DFT results

Task: estimate the r2SCAN+U, with HSE06's ε∞ result for TiVO₃ (space group R3c).
Answer: highest Γ-point phonon frequency including LO–TO splitting 677 cm⁻¹